Calculated properties

r2SCAN meta-GGA gives the (106) surface of Fe5IrB2 in Amm2 an E_surf of 2.73 J/m².
HSE06 hybrid DFT predicts that Cs2 H6 Si1 (110) in Fm-3m (5.9 Å film) has an E_surf of 0.16 J/m².
r2SCAN meta-GGA predicts that M-fergusonite lutetium orthoniobate (010) has an E_surf of 0.81 J/m².
mBEEF predicts that Pd1 Ta1 (110) in P4/mmm (11.8 Å film) (remark: doubtful: it includes the strain energy of another functional's geometry) has an E_surf of 2.39 J/m².
r2SCAN meta-GGA predicts that Ir8 Ni8 Sc6 Si7 (111) in Fm-3m (no spin) has an E_surf of 1.85 J/m².
vdW-DF3-opt1 predicts that Ir1 Sc1 Ti1 (10-10) in P-62m (3.8 Å film) (remark: doubtful: it includes the strain energy of another functional's geometry) has an E_surf of 2.14 J/m².
r²SCAN+D3(BJ) predicts that Br2 I1 Na1 (11-20) in P63/mmc (4.6 Å film) has an E_surf of 0.15 J/m².
r2SCAN meta-GGA gives the (001) surface of KTlRe2O8 in I-4 an E_surf of 0.19 J/m².
r2SCAN meta-GGA predicts that the (031) surface of Lu2Th(CN2)5 in Pmmm has an E_surf of 0.70 J/m².
r²SCAN+rVV10 predicts that the (01-11) facet of lanthanum oxyselenide (La2O2Se) in P-3m1 has an E_surf of 0.72 J/m².
r2SCAN meta-GGA gives Co9 Ho1 Mg2 (01-12) in R-3m an E_surf of 2.02 J/m².
DFT (PBEsol) gives Zr2CSe MAX phase (10-12) an E_surf of 1.99 J/m².
r²SCAN+rVV10 predicts that the (001) facet of lanthanum diselenide (LaSe2) in P4/nmm (Se-terminated, with La beneath) has an E_surf of 0.61 J/m².
r2SCAN meta-GGA predicts that cubic titanium disulphide (100) (TiS2-terminated, with TiS2 beneath) has an E_surf of 0.44 J/m².
r2SCAN meta-GGA gives Al1 Cu1 Ni2 (111) in P4/mmm (Al1 Cu1 Ni2-terminated, with Al1 Cu1 Ni2 beneath) an E_surf of 2.02 J/m².
r2SCAN meta-GGA predicts that Cu2 Hg1 Se2 Sn1 Te2 (100) in C2 has an E_surf of 0.27 J/m².
OFR2 predicts that the (001) surface of FeAl5 in Pmma (20.8 Å film) (remark: doubtful: it includes the strain energy of another functional's geometry) has an E_surf of 1.32 J/m².
r2SCAN meta-GGA predicts that the (201) surface of Nb2NiSi2 in P4/mbm (no spin) has an E_surf of 1.97 J/m².
r2SCAN meta-GGA predicts that β-triboron silicide (120) has an E_surf of 2.15 J/m².
HSEsol predicts that Nb1 Sn2 (001) in I4/mmm (18.5 Å film) (remark: doubtful: it includes the strain energy of another functional's geometry) has an E_surf of 1.25 J/m².
r2SCAN meta-GGA gives Ga1 Ge3 Pd4 (101) in Pm an E_surf of 1.29 J/m².
r2SCAN meta-GGA gives Ga2 Mg3 Pd1 Y3 (10-10) in P-62m (Y-terminated, with Ga beneath) an E_surf of 1.40 J/m².
r²SCAN+rVV10 gives CuPt-ordered InSb0.5As0.5 (11-20) in R3m an E_surf of 0.56 J/m².
r2SCAN meta-GGA gives As1 Li1 Sr1 (001) in Pnma an E_surf of 0.74 J/m².
r2SCAN meta-GGA gives Hf1 Ir2 Mg1 (111) in Fm-3m an E_surf of 2.65 J/m².
r2SCAN meta-GGA predicts that the (001) surface of Sm2Ta2O7Cl2 in C2/m (ending in half a plane of O over Cl) has an E_surf of 0.98 J/m².
r2SCAN meta-GGA predicts that Cu1 Ru1 Zn2 (010) in Cmcm has an E_surf of 1.65 J/m².
r2SCAN meta-GGA gives the (100) surface of CaSnO3 in Pnma (ending in 2 O over Ca) an E_surf of 1.51 J/m².
r2SCAN meta-GGA gives Cu1 In1 O3 S1 Sr2 (101) in P4/nmm (O-terminated, with In beneath) an E_surf of 0.72 J/m².
r2SCAN meta-GGA predicts that the (111) facet of palladium diselenide (PdSe2) in C2/c has an E_surf of 0.69 J/m².
r2SCAN meta-GGA predicts that Bi1 Ir1 O6 Sc1 (01-12) in R3 has an E_surf of 0.77 J/m².
r2SCAN meta-GGA predicts that the (0001) facet of chromium sesquiselenide (Cr2Se3) in P-31c has an E_surf of 0.62 J/m².